Crystal, Space group, System, Theory, Remark, Result
F8Ge2Sn, No. 12, "2D sheet, 2-layer-thick film", r²SCAN+rVV10+SOC, -, cleaving energy 0.2 J m-2
P4/mbm Hf3Ge2(100) with a Pnma Ni2Si(100) overlayer, -, -, r²SCAN+rVV10, -, ideal work of separation 4.66 J m-2; d_min (film–substrate) 2.46 Å; Φ(film) − Φ(substrate) 1.16 eV
O2S22Sr6V9, No. 2, -, r2SCAN meta-GGA, -, me* at 11° from c 12 m_0
Cu2GeHgS2Se2, No. 5, electrons as charge carriers, HSE06 with spin–orbit coupling, -, highest power factor normalised by the relaxation time at 300 K with a Seebeck coefficient of magnitude no less than 100 microvolts per K 1.3 ×10¹⁰ W/(m K² s); highest power factor normalised by the relaxation time at 600 K with a Seebeck coefficient of magnitude no less than 100 microvolts per K 3.4 ×10¹⁰ W/(m K² s); highest power factor normalised by the relaxation time at 900 K with a Seebeck coefficient of magnitude no less than 100 microvolts per K 13 ×10¹⁰ W/(m K² s)
Y3ThSbO5, Imm2, (101) surface, r2SCAN meta-GGA, -, specific surface energy 0.9 J m-2
AlAs0.0625P0.9375/AlAs heterojunction grown on GaAs(001), -, -, HSE06 with spin–orbit coupling, -, electron barrier from the first layer into the second layer 0.417 eV; hole barrier from the first layer into the second layer -0.316 eV; computed Eg(first layer) 1.87 eV; computed Eg(second layer) 1.97 eV
Ag2O7Ta2, No. 227, -, r2SCAN meta-GGA, -, lightness (L*) 36; a* (CIELAB colour) 1; CIE 1976 b* coordinate -9; C* (CIELAB color) 9
Ba3C3N3Rh, No. 176, -, HSE06 with spin–orbit coupling, -, undoped Seebeck coefficient at 600 K -329 μV/K; undoped Seebeck coefficient at 900 K -234 μV/K
ordered W0.75Mo0.25Te2, No. 187, electrons as charge carriers, r²SCAN with spin–orbit coupling, "The undoped crystal's own electrons and holes change the coefficient by 10 μV/K or more up to 10¹⁸ per cm³ at 600 K and up to 10¹⁹ at 900 K, and the second set's often at heavier doping and lower temperature too. Those values hang on the gap, and on giving electrons and holes the same relaxation time. r2SCAN usually makes a gap too narrow", Seebeck coefficient at 900 K and a carrier concentration of 1e+18 cm⁻³ -110 μV/K; Seebeck coefficient at 900 K and a carrier concentration of 1e+19 cm⁻³ -452 μV/K; Seebeck coefficient at 900 K and a carrier concentration of 1e+20 cm⁻³ -334 μV/K; Seebeck coefficient at 900 K and a carrier concentration of 1e+21 cm⁻³ -154 μV/K
half-Heusler RhSbTi, -, "Ta-on-Ti substitution, 1 in every 8 substituted", r2SCAN meta-GGA, -, computed widest gap in the density of states around EF 0.952 eV; computed HOMO-LUMO gap 0.000 eV
C15H9F5N2O3, No. 2, -, r²SCAN+rVV10, -, energy separation between the two highest valence bands 0.07 eV
half-Heusler NiSbV, -, under 2.5 GPa, DFT-LDA, -, lowest zone-center optical phonon frequency (negative if imaginary) 216.8 cm^-1
FeNbTe, No. 216, "double counting: fixed, bands: pbesol, kelvin: 600", "PBEsol+DMFT at 600 K with a fixed double counting, paramagnetic", -, "Eg (DMFT, paramagnetic) 0.0 eV; effective mass enhancement from dynamical mean-field theory 1.25; DMFT Sommerfeld coefficient per mole of formula units 17.6 mJ/(mol K²); maximum persistent local moment μ_loc (one Cartesian component, paramagnetic DMFT) 0.28 μB; largest instantaneous local magnetic moment along one axis from DMFT 1.74 μB"
Al3Hf2Pd, No. 194, -, r2SCAN meta-GGA, -, 5d-projected local density of states at the Fermi level per eV per hafnium atom 1.20; 4d-projected local density of states at the Fermi level per eV per palladium atom 0.28; 3p-projected local density of states at the Fermi level per eV per aluminum atom 0.18
CMgN2, No. 194, shear strain of +6.75% between the [1-100] and [0001] directions, HSE06 hybrid DFT, -, computed smallest valence-to-conduction band gap at the same k-point 5.505 eV
AgMn(PO4)2, C2/m, "(001) surface, ending in half a plane of Ag over O, from the bulk band edges", HSE06 hybrid DFT, -, surface ionization potential 7.2 eV
HgMg2MnTe4, No. 156, -, HSE06 hybrid DFT, not the ground state, lowest zone-center optical phonon frequency (negative if imaginary) 23.57 cm^-1
CoMg4Pt3Sb4, No. 215, -, HSE06 hybrid DFT, -, density of electronic states g(E) within roughly 0.4 eV on either side of the Fermi level 0.365 states/eV per atom; Hill shear modulus 44.38 GPa; Young's modulus (Voigt–Reuss–Hill average) 116.5 GPa; highest Γ-point phonon frequency of the simulation cell 274.6 cm^-1; ΔE_mix vs. F-43m MgCoSb and F-43m MgPtSb -13.89 meV/atom; Hill-averaged Poisson ratio 0.312
CFe2SiZr, No. 63, -, r2SCAN meta-GGA, -, B0 178 GPa
Mo2Na2O7, No. 2, -, r²SCAN shifted to the HSE06 gap, -, long-wavelength limit of the optical refractive index n∞ 1.80; high-frequency dielectric constant 3.24; refractive index at a wavelength of 589 nm 1.84; optical birefringence (λ → ∞) 0.100; optical birefringence at 589 nm 0.107; Abbe number (νd) 28
Ge4Ni15Ta, No. 123, -, r2SCAN meta-GGA, -, imaginary dielectric function ε2 (interband only) at 3 eV 13; imaginary dielectric function ε2 (interband only) at 5 eV 8.6
Ba5Ga4Se10, C2, (021) surface, r2SCAN meta-GGA, perhaps lowered by a distortion, specific surface energy 0.4 J m-2
AtSbTe, No. 12, -, HSE06 hybrid DFT, -, computed smallest direct gap 1.24 eV; computed fundamental gap including spin–orbit effects 0.43 eV; computed lowest direct energy gap with spin–orbit effects 0.43 eV
LuO8ScTa2, No. 3, biaxially strained by +0.75% in the (100) plane, DFT (PBEsol), -, elastic strain energy 0.645 meV/atom; mean in-plane stress (negative in compression) 1.390 GPa